Computed values

r2SCAN meta-GGA run on rhombohedral aluminum carbide (R-3m) finished: density = 2.98 g/cm³, energy above competing phases = -208 meV/atom; vs experiment: density 2.95 g/cm³ (hexagonal, 298 K)